Task: estimate the PBE+D3(BJ) result for ZnCdGeSiO₆ in R3, no. 146.
Answer: unit cell volume (hexagonal axes) 312.4 Å³ and number of atoms in the cell 30

Task: estimate the LDA result for L21 ZrNi₂Sn.
Answer: cell volume V (16 atoms) 233.8 Å³ and volume per atom 14.61 Å³